| formula | symmetry | system | theory | result |
|---|---|---|---|---|
| monoclinic Nb$_3$SI$_7$ | P2$_1$/c | - | r2SCAN+rVV10 | volume 34.4 Å³/atom |
| monoclinic KAg$_2$AuS$_2$ (potassium silver gold sulfide) | C2/c | - | DFT-r2SCAN | density 5.286 g/cm³; mean distance to the nearest neighbour 2.547 Å; lattice constant a 9.988 Å; lattice constant b 5.917 Å; lattice constant c 10.97 Å; β of the conventional cell 90.70 ° |
| monoclinic Bi$_3$SbTe$_6$ | P2$_1$/m | (10$\bar{2}$) face, Te-terminated, with Te and SbTe$_2$ beneath, from the bulk band edges | r2SCAN+rVV10 | surface electron affinity 4.39 eV |
| monoclinic Sn$_3$SeS$_2$ | C2/c | - | r2SCAN+rVV10 | reflectance (450 nm) 63 %; reflectance (550 nm) 58 %; reflectance (633 nm) 56 %; reflectance (650 nm) 55 % |
| orthorhombic HRhS$_2$ | Pmn2$_1$ | freestanding sheet, 2 layers thick | HSE06+D3 | cleavage energy 0.31 J/m2 |
| YScGa2N4 | P4/mmm | on the lattice of YScIn2N4 | DFT-r2SCAN | lowest optical phonon at the zone centre (negative if imaginary) -262.0 cm⁻¹ |
| tetragonal K$_2$NaAuO (potassium sodium gold oxide) | P4/mmm | - | PBEsol+D3 | mean electron effective mass 0.31 m_e |
| Pmn21 AgCu2PS4(010) on Pm-3m PbTiO3(100) | - | - | r2SCAN+rVV10 | work of separation 0.520 J/m²; shortest distance across 1.97 Å; interface dipole 0.293 eV |
| I222 Ag2BaSnSe4(010) on R-3m Ba2NF(01-12), fit 2 | - | - | r2SCAN+rVV10 | work of separation 0.570 J/m²; shortest distance across 3.28 Å; interface dipole 2.73 eV |
| monoclinic Bi$_2$La$_4$PTe | P2/m | - | r2SCAN+rVV10 | permittivity at 633 nm (ε1) 9.1; permittivity at 633 nm (ε2) 7.2 |
| Sr2IrSnN | P4/mmm | - | DFT-r2SCAN | resistivity times mean free path along worst axis 16.3 ×10⁻¹⁶ Ω m² |
| brownmillerite In$_2$Sr$_2$O$_5$ | - | - | DFT-r2SCAN | formation energy -2.37 eV/atom |
| tetragonal MoNi$_9$Ga$_2$ intermetallic | P4/mmm | - | DFT-r2SCAN | electrons per atom (filled shells, Mo 4d) 5.3; band centre from the Fermi level (filled shells, Mo 4d) -3.93 eV; electrons per atom (filled shells, Ni 3d) 8.8; band centre from the Fermi level (filled shells, Ni 3d) -2.15 eV; electrons per atom (filled shells, Ga 4s) 1.3; band centre from the Fermi level (filled shells, Ga 4s) -7.63 eV |
| tetragonal CaPt$_2$AlSn intermetallic | P4/nmm | - | DFT-r2SCAN | states at the Fermi level per eV per atom of its element (Ca 3d) 0.40; states at the Fermi level per eV per atom of its element (Pt 5d) 0.43; states at the Fermi level per eV per atom of its element (Al 3p) 0.50; states at the Fermi level per eV per atom of its element (Sn 5s) 0.043; states at the Fermi level per eV per atom of its element (Sn 5p) 0.55 |
| Zr4SnGeC2 | P-6m2 | - | DFT-r2SCAN | interband ε2 (0.5 eV) 50; interband ε2 (0.75 eV) 27; interband ε2 (1 eV) 23; interband ε2 (1.25 eV) 21; interband ε2 (1.5 eV) 21; interband ε2 (2 eV) 18 |
| Ta3AlC2 | P63/mmc | - | HSE06 + spin-orbit coupling | undoped conductivity over relaxation time (a, 300 K) 25 ×10¹⁸ per Ω m s; undoped conductivity over relaxation time (a, 600 K) 35 ×10¹⁸ per Ω m s; undoped conductivity over relaxation time (a, 900 K) 48 ×10¹⁸ per Ω m s |
| ScCdPt2In2 | P-4m2 | - | DFT-r2SCAN | formation energy -0.71 eV/atom |
| tetragonal CuMg$_2$GaS$_4$ (copper magnesium gallium sulfide) | I$\bar{4}$2m | evaluated at temperature T = 600 K | DFT-r2SCAN | frequency below which heat is carried in 100 nm grains (50%) 52 cm-1; frequency below which heat is carried in 100 nm grains (90%) 147 cm-1 |
| monoclinic HgN$_2$Br$_2$ | C2/m | - | r2SCAN+rVV10 | quadrupole coupling size (Br) 312 MHz; highest NQR line (Br) 156 MHz |
| tetragonal Hf$_2$SiAs$_3$ | P$\bar{4}$m2 | - | DFT-r2SCAN | permittivity at 633 nm (ε1) 9.8; permittivity at 633 nm (ε2) 18 |
| rhombohedral NaYIn$_2$Cl$_6$ (sodium yttrium indium chloride) | R3 | - | DFT-HSE06 | formation energy -1.74 eV/atom |
| Sr2ScTaO6 | P21/c | interstitial H | r2SCAN with HSE06 band edges | transition level above valence band (+1/-1) 4.12 eV; transition level below conduction band (+1/-1) 0.97 eV |
| rhombohedral lanthanum oxide fluoride | - | evaluated at temperature T = 300 K | DFT-r2SCAN | cubic forces at classical thermal displacements percent of harmonic 15; four phonon percent of heat carrying phonons scattering 4; tunnelling percent of conductivity 3 |
| Ca3Pt3Al | Cmcm | - | DFT-r2SCAN | elastic constant (C44) 37.3 GPa; elastic constant (C55) 33.1 GPa; elastic constant (C66) 38.1 GPa |